Calculated properties

Crystal, Symmetry, Theory, Result
Cu2Ge, Fm-3m, LDA, unit cell volume 170.9 Å³; number of formula units Z 4
TiNb2Ge6, C222, r²SCAN+SOC, unit cell volume 288.3 Å³; number of atoms in the cell 18
CaGeO3, I4/mcm, PBEsol, unit cell volume 207.8 Å³; number of formula units Z 4
SnGeS3, C2/m, rev-vdW-DF2, unit cell volume 561.6 Å³; number of atoms in the cell 20
PbUBr, P4/nmm, r²SCAN+rVV10, unit cell volume 173.4 Å³; number of atoms in the cell 6
TiTaGeSi3, C222, PET-OMat-S (machine-learned potential), unit cell volume (Z = 4) 358.1 Å³; volume per atom 14.92 Å³
SrInGaP2, P63mc, r2SCAN, unit cell volume (10 atoms) 243.8 Å³
MgBeC, F-43m, WC, unit cell volume 119.3 Å³; number of atoms in the cell 12; volume per atom 9.940 Å³
Tb4Fe7Sn6, Im-3m, PBE, unit cell volume 656.2 Å³; number of atoms in the cell 34
Ca2VNi2, C2/m, PBEsol, unit cell volume (Z = 2) 189.3 Å³; volume per atom 18.93 Å³
CaC2, P42/mnm, r2SCAN, unit cell volume 103.8 Å³; number of atoms in the cell 6; volume per atom 17.29 Å³
InGa3O6, Cm, LDA, unit cell volume 215.6 Å³; number of atoms in the cell 20
PbF4, I4/mmm, PET-MAD-S 1.6+D3(BJ) (machine-learned potential), unit cell volume (10 atoms) 146.9 Å³
Ca3NiRhO6, R-3c, PBE+U, "unit cell volume (hexagonal axes, 66 atoms) 802.6 Å³"
Sn2As5, C2/m, r2SCAN, unit cell volume (28 atoms) 856.2 Å³
YMgSiO4F, C2/c, r2SCAN, unit cell volume (Z = 4) 358.4 Å³
Re3B, R-3c, r2SCAN, "unit cell volume (hexagonal axes, Z = 6) 307.7 Å³"
fcc Co, -, PBEsol, unit cell volume (4 atoms) 41.58 Å³
BaSrHfZrO6, P4/nmm, SevenNet-0+D3(BJ) (machine-learned potential), unit cell volume 291.3 Å³; number of formula units Z 2
BeAlSiO3N, Pca21, r2SCAN, unit cell volume 285.6 Å³; number of atoms in the cell 28
TlCdFBr2, P21/m, r²SCAN+rVV10, unit cell volume (10 atoms) 267.6 Å³; volume per atom 26.76 Å³
thortveitite-type In2Ge2O7, C2/m, MACE-MPA-0 (machine-learned potential), unit cell volume (Z = 2) 296.5 Å³; volume per atom 13.48 Å³
body-centered cubic Nb, -, CHGNet 0.3.0 (machine-learned potential), unit cell volume (2 atoms) 36.93 Å³
BaSiH2, Pnma, r²SCAN+rVV10, unit cell volume (Z = 4) 287.0 Å³
Be2Si3CN4, C2, HSE06, unit cell volume (80 atoms) 696.8 Å³; volume per atom 8.710 Å³
CuSb2GaTe5, P3m1, PBE+D3(BJ), unit cell volume (9 atoms) 240.8 Å³
Fe5CoPd6, Immm, r2SCAN, unit cell volume 326.7 Å³; number of atoms in the cell 24
Si4GeC3, P-43m, PBE, unit cell volume (8 atoms) 102.9 Å³
FrK2H3, P-3m1, PBEsol, unit cell volume (6 atoms) 151.1 Å³
AsAl3N3Sb, Cm, r2SCAN, unit cell volume 306.4 Å³; number of formula units Z 2; volume per atom 19.15 Å³
eulytite-type Bi4Ge3O12, -, HSE06, unit cell volume 1193 Å³; number of atoms in the cell 76
Ti3InN, Pm-3m, N12, unit cell volume 71.23 Å³; number of formula units Z 1